Computed values

At the r²SCAN+rVV10 level, Cs and Re on each other's sites in Cs3Re3S4I4 [Fm-3m] (charge: 0) (remark: ends as another defect, in which an exchanged atom lies far from the site that it was given) shows an energy to exchange two nearby atoms of 10.28 eV.